tetragonal Ru₂ZrAl [P4/mmm, #123]; r2SCAN; ΔE_f -0.74 eV/atom